First-principles data

We ran DFT-r2SCAN on Al$_{3}$ScN$_{4}$ [Pm$\bar{3}$m] and found that its conventional cell volume is 73.57 Å³, its number of atoms in the cell is 8 and its volume per atom is 9.196 Å³.
We ran DFT-r2SCAN on NiAs-type magnesium selenide and found that its conventional cell volume (4 atoms) is 81.82 Å³ and its volume per atom is 20.45 Å³.
When θ-Ni2Si [P63/mmc] is calculated with PET-OMat-S (machine-learned potential), the conventional cell volume is 65.68 Å³ and the number of atoms in the cell is 6.
When Ta$_{3}$NbB$_{4}$ [Pmm2] is calculated with DFT-PBEsol, the conventional cell volume is 89.13 Å³ and the number of atoms in the cell is 8.
We ran DFT-r2SCAN on Ba2PtSn [P21/m] and found that its conventional cell volume (Z = 2) is 283.6 Å³ and its volume per atom is 35.45 Å³.
When Sn$_{3}$ZnAu$_{3}$ [R$\bar{3}$] is calculated with DFT-PBEsol, the conventional cell volume (hexagonal axes, Z = 6) is 936.1 Å³.
When dititanium oxide [Pnnm] is calculated with DFT-PBEsol, the conventional cell volume is 70.70 Å³ and the number of formula units Z is 2.
We ran MS1 on RhCsRb$_{2}$F$_{6}$ [Fm$\bar{3}$m] and found that its conventional cell volume (Z = 4) is 856.7 Å³ and its volume per atom is 21.42 Å³.
We ran DFT-r2SCAN on In$_{2}$PN [P$\bar{4}$m2] and found that its conventional cell volume (Z = 1) is 80.98 Å³.
We ran PET-OMat-S (machine-learned potential) on Sc2TiAl [Fm-3m] and found that its conventional cell volume is 325.6 Å³ and its number of formula units Z is 4.
When Sn$_{3}$Mg$_{3}$Se$_{4}$Te$_{2}$ [C2/m] is calculated with DFT-r2SCAN, the conventional cell volume is 627.0 Å³ and the number of formula units Z is 2.
When tetrataenite (FeNi) is calculated with MEAM (force field), the conventional cell volume (2 atoms) is 23.02 Å³.
When YRu6P4 [P-6m2] is calculated with DFT-PBEsol, the conventional cell volume is 150.8 Å³ and the number of atoms in the cell is 11.
When SbAs3Se6 [P21/m] is calculated with PET-OMat-S+D3(BJ) (machine-learned potential), the conventional cell volume (20 atoms) is 491.2 Å³.
We ran r2SCAN+rVV10 on PdBa$_{3}$O [Pnma] and found that its conventional cell volume is 586.8 Å³, its number of formula units Z is 4 and its volume per atom is 29.34 Å³.
When Mg2TiO4 [C2/m] is calculated with OFR2, the conventional cell volume is 161.1 Å³ and the number of formula units Z is 2.